{"formula": "C2PdTi3", "sg": "P6_3/mmc", "xc": "r2SCAN", "⟨q_Bader⟩(Ti) [e]": 1.64, "⟨q_Bader⟩(Pd) [e]": -1.07, "⟨q_Bader⟩(C) [e]": -1.93}